DFT results

Task: estimate the MACE-MPA-0 (machine-learned potential) result for trigonal PbSbAsO6 [P312].
Answer: unit-cell volume 128.4 Å³, number of atoms in the cell 9 and volume per atom 14.27 Å³

Task: estimate the r2SCAN+D4 result for tetragonal BSi2As [I-42d].
Answer: unit cell volume (Z = 4) 257.3 Å³

Task: estimate the LDA result for PbCdSe2 [R3m].
Answer: unit cell volume (hexagonal axes, Z = 3) 342.4 Å³

Task: estimate the PBEsol result for monoclinic Mg2Ge2S3Se [C2/m].
Answer: conventional cell volume 304.6 Å³ and number of formula units Z 2